Calculated properties

According to r²SCAN, Zr6PtBi2 [P-62m, No. 189] (remark: metallic, and in good metals electrons carry most of the heat) has a bulk over shear modulus of 1.99, a longitudinal sound speed of 4.55 km/s, a transverse sound speed of 2.50 km/s, a mean sound speed of 2.79 km/s, a Debye temperature of 293 K and a minimum lattice thermal conductivity of 0.66 W/(m K).